{"compound": "CsKAg2O4", "space_group": "C2", "method": "r2SCAN+D3(BJ)", "calculated Eg (direct) [eV]": 1.788}
{"compound": "ScHfNiRh", "space_group": "F-43m", "method": "r2SCAN", "wavelength at the reflectance minimum [nm]": 460, "dip reflectance [%]": 32}